Simulation summary

- SnSi<sub>3</sub> (space group P2/m, monoclinic): PET-OMAD-S (machine-learned potential) cell volume (8 atoms) 185.6 Å³
- In<sub>2</sub>AlSb<sub>3</sub> (space group P-3m1, trigonal): r2SCAN+SOC unit-cell volume (Z = 1) 159.9 Å³
- Sr2NiB2O6 (space group P21/c): PBE+U unit cell volume 284.7 Å³, number of formula units Z 2
- Ta<sub>2</sub>WAl<sub>3</sub> (space group R-3m, rhombohedral): SevenNet-l3i5 (machine-learned potential) cell volume (hexagonal axes, 18 atoms) 293.0 Å³
- CaPbTi<sub>2</sub>O<sub>6</sub> (space group Imm2, orthorhombic): PBEsol unit cell volume (20 atoms) 232.6 Å³
- 3R-WS2 (space group R3m): rev-vdW-DF2 volume of the conventional unit cell (hexagonal axes, Z = 3) 161.6 Å³
- Cs<sub>4</sub>KH<sub>3</sub>F<sub>2</sub> (space group Immm, orthorhombic): r2SCAN+rVV10 unit cell volume 532.4 Å³, number of atoms in the cell 20
- TiNbO4 (space group I-4m2): PBE unit cell volume 150.8 Å³, number of formula units Z 2
- TiGe<sub>2</sub>O<sub>6</sub> (space group Cmmm, orthorhombic): r²SCAN volume of the conventional unit cell 349.2 Å³, number of atoms in the cell 36
- BaCaMgAs<sub>2</sub> (space group Cmc2<sub>1</sub>, orthorhombic): r2SCAN+rVV10 conventional cell volume (Z = 4) 558.0 Å³
- Mg<sub>2</sub>Ni<sub>2</sub>Ta<sub>2</sub>O<sub>9</sub> (space group P3c1, trigonal): r2SCAN+U volume of the unit cell 320.4 Å³, number of atoms in the cell 30
- TaW<sub>2</sub>S<sub>2</sub>Se<sub>4</sub> (space group P3m1, trigonal): rVV10 conventional cell volume (9 atoms) 188.4 Å³
- AuIn<sub>3</sub>O<sub>6</sub> (space group P-1, triclinic): r²SCAN cell volume V 123.6 Å³, number of atoms in the cell 10
- MnAu2 (space group I4/mmm): CHGNet 0.3.0 (machine-learned potential) conventional cell volume 102.6 Å³, number of formula units Z 2
- V<sub>2</sub>AuAl (space group I4/mmm, tetragonal): PBEsol conventional cell volume 112.9 Å³, number of formula units Z 2, volume per atom 14.11 Å³
- Fe<sub>2</sub>Si (space group P4/mmm, tetragonal): PBEsol conventional cell volume 62.64 Å³, number of formula units Z 2
- AuCuSi (space group F-43m, cubic): SevenNet-l3i5 (machine-learned potential) unit cell volume 192.8 Å³, number of formula units Z 4
- wurtzite GaP (space group P6<sub>3</sub>mc, hexagonal): PBE+D3(BJ) cell volume V 82.60 Å³, number of formula units Z 2, volume per atom 20.65 Å³
- Na<sub>2</sub>AgCoF<sub>7</sub> (space group C2/c, monoclinic): r2SCAN+U cell volume 591.8 Å³, number of formula units Z 4
- HfSn<sub>3</sub>S<sub>5</sub>Se<sub>2</sub>Te (space group P1, triclinic): PET-MAD-S 1.6 (machine-learned potential) unit cell volume 306.9 Å³, number of formula units Z 1, volume per atom 25.57 Å³
- BaPtO₃ (space group Pm3̄m, No. 221): r²SCAN volume of the conventional unit cell (5 atoms) 67.30 Å³
- FeCo<sub>5</sub> (space group P-62m, hexagonal): EAM (force field) unit cell volume (Z = 1) 67.00 Å³, volume per atom 11.17 Å³
- GeHf<sub>2</sub>Te<sub>3</sub> (space group P-3m1, trigonal): PBEsol volume of the conventional unit cell (6 atoms) 145.8 Å³
- CaMgSbCl (space group R-3m, rhombohedral): PET-OMAD-S+D3(BJ) (machine-learned potential) cell volume (hexagonal axes, 24 atoms) 606.0 Å³